Within r2SCAN's bands fitted to HSE06's (with spin-orbit coupling), BiGaO3 (Pcca) is found to have an energy gap Eg of the band structure used, at the HSE06+SOC level of 2.96 eV.
Within r2SCAN's bands fitted to HSE06's (with spin-orbit coupling), Cs2NaNi3RhTe6 (R-3m) (temperature: 300, bands: hse06, carriers: holes, doping: 19) is found to have an energy gap Eg of the band structure used, at the HSE06+SOC level of 1.04 eV.